Simulation summary

- Rh2Cu (0001) (space group P-3m1): RPBE RPBE adsorption energy of CH3 1.13 eV